{"compound": "tetragonal ZnSnO₂", "space_group": "P4mm, #99", "method": "rev-vdW-DF2", "volume of the conventional unit cell [Å³]": 205.7, "number of atoms in the cell": 12, "volume per atom [Å³]": 17.14}
{"compound": "Sc3Cu2Zn", "space_group": "P4/mmm", "method": "DFT-PBEsol", "volume of the conventional unit cell [Å³]": 102.1, "number of formula units Z": 1}
{"compound": "tetragonal Sn₂Nb", "space_group": "I4/mcm, #140", "method": "DFT-r2SCAN", "volume of the conventional unit cell (Z = 4) [Å³]": 269.6, "volume per atom [Å³]": 22.47}
{"compound": "Na2YPuS4", "space_group": "P2/m", "method": "DFT-r2SCAN", "volume of the conventional unit cell [Å³]": 186.1, "number of formula units Z": 1, "volume per atom [Å³]": 23.26}
{"compound": "monoclinic Sr₂TeI₂", "space_group": "C2/m, #12", "method": "r2SCAN+D3(BJ)", "volume of the conventional unit cell (Z = 2) [Å³]": 421.5, "volume per atom [Å³]": 42.15}
{"compound": "alpha-PbO2-type CaCl₂", "method": "r2SCAN+rVV10", "volume of the conventional unit cell (12 atoms) [Å³]": 326.5}
{"compound": "MgO", "space_group": "Fm-3m", "method": "DFT-r2SCAN", "volume of the conventional unit cell [Å³]": 73.78, "number of atoms in the cell": 8}
{"compound": "trigonal Mn₂SrCsBr₈", "space_group": "P-3, #147", "method": "r2SCAN+U+rVV10", "volume of the conventional unit cell [Å³]": 413.6, "number of formula units Z": 1}
{"compound": "Mo2SiS6", "space_group": "Aem2", "method": "r2SCAN+rVV10", "volume of the conventional unit cell [Å³]": 820.4, "number of formula units Z": 4}
{"compound": "orthorhombic RhMg₂Ca", "space_group": "Pnma, #62", "method": "DFT-r2SCAN", "volume of the conventional unit cell [Å³]": 348.8, "number of formula units Z": 4, "volume per atom [Å³]": 21.80}
{"compound": "WTi2S6", "space_group": "C2/m", "method": "r2SCAN+rVV10", "volume of the conventional unit cell (Z = 2) [Å³]": 345.3}
{"compound": "CdI2-type SiS₂", "method": "PET-OMat-S+D3(BJ) (machine-learned potential)", "volume of the conventional unit cell [Å³]": 53.86, "number of atoms in the cell": 3, "volume per atom [Å³]": 17.95}